First-principles data

the study of adsorption in HSE06+D4 (starting from r²SCAN's structures) predicts that the (100) face of Cu2BeSnTe4 (#82) (slab: large) has a ΔE_ads(CO) at the HSE06-D4 level of -0.72 eV.